{"formula": "Hg3AsSeI", "sg": "P3", "xc": "r²SCAN+rVV10", "E_compound − E_competing phases [meV atom⁻¹]": 22}